First-principles data

When electrons in CdI2-type hafnium disulfide is calculated with HSE06 with spin–orbit coupling, the Seebeck coefficient at 900 K and a carrier concentration of 1e+18 cm⁻³ is -758 uV/K, the Seebeck coefficient at 900 K and a carrier concentration of 1e+19 cm⁻³ is -560 uV/K, the Seebeck coefficient at 900 K and a carrier concentration of 1e+20 cm⁻³ is -363 uV/K and the Seebeck coefficient at 900 K and a carrier concentration of 1e+21 cm⁻³ is -174 uV/K.

When trigonal Zr₂VC₂N (space group P-3m1) is calculated with MS2, the enthalpy of formation is -1.06 eV atom⁻¹.

When monoclinic GdYBr₃ (space group C2/m) is calculated with r2SCAN+rVV10, the electron m* (∥ b) is 0.81 m0 and the electron effective mass along c is 1.6 m0.

When trigonal Mg₂Au₃Ga (space group P-3m1) is calculated with r2SCAN, the interband imaginary permittivity ε″ at 3 eV is 5.5 and the interband imaginary permittivity ε″ at 5 eV is 3.3.